monoclinic TaCu (P2_1/m) | r2SCAN+rVV10 | volume of the conventional unit cell: 58.55 Å³ | number of formula units Z: 2